Simulation summary

orthorhombic Fe-Bi compound FeBi in Cmcm, no. 63 by DFT-PBE (remark: not the ground state) → unit cell volume 165.3 Å³, number of atoms in the cell 8, volume per atom 20.67 Å³